At the r²SCAN level, Na15Ag(CN2)8 (Cm) shows a volume of the unit cell (80 atoms) of 1024 Å³ and a volume per atom of 12.80 Å³. According to r²SCAN, Cu$_3$SnS$_5$ (R3m) has a volume of the unit cell (hexagonal axes) of 507.6 Å³ and a number of formula units Z of 3. At the GGA-PBEsol level, Zn2Ga3AlO8 (R-3m) shows a volume of the unit cell (hexagonal axes, 42 atoms) of 427.3 Å³. According to r²SCAN, La$_3$Rh$_4$Ge$_4$ (Immm) has a volume of the unit cell of 451.1 Å³ and a number of atoms in the cell of 22. According to optB88-vdW, ZrMoC2 (R-3m) has a volume of the unit cell (hexagonal axes) of 138.7 Å³ and a number of formula units Z of 3. According to GGA-PBEsol, rutile tin dioxide has a volume of the unit cell (6 atoms) of 73.06 Å³. According to r²SCAN, NiSn$_2$ (I4/mcm) has a volume of the unit cell of 225.8 Å³, a number of formula units Z of 4 and a volume per atom of 18.81 Å³. According to GGA-PBEsol, ordered Sn$_{0.125}$Si$_{0.875}$C (F$\bar{4}$3m) has a volume of the unit cell of 703.0 Å³ and a number of atoms in the cell of 64. At the r²SCAN level, La$_4$Ce$_3$AcN$_8$ (R$\bar{3}$m) shows a volume of the unit cell (hexagonal axes, Z = 3) of 864.0 Å³. At the r²SCAN level, Sc6Zr2N (C2/c) shows a volume of the unit cell (36 atoms) of 780.5 Å³. According to r²SCAN+rVV10, tantalum arsenide (I4$_1$md) has a volume of the unit cell (8 atoms) of 137.6 Å³. At the r²SCAN level, Na2Ti3O6 (C2/m) shows a volume of the unit cell (22 atoms) of 252.3 Å³. According to MACE-MPA-0 (machine-learned potential), IrIn$_2$ (Fddd) has a volume of the unit cell (48 atoms) of 984.3 Å³. At the GGA-PBEsol level, Ba$_3$ReH$_7$ (P6$_3$/mmc) shows a volume of the unit cell of 391.8 Å³ and a number of formula units Z of 2. At the MACE-MPA-0 (machine-learned potential) level, Ni$_2$CuAl$_3$ (P4mm) shows a volume of the unit cell (Z = 1) of 75.48 Å³. At the optB88-vdW level, kagome metal CsTi$_3$Bi$_5$ shows a volume of the unit cell (9 atoms) of 277.5 Å³.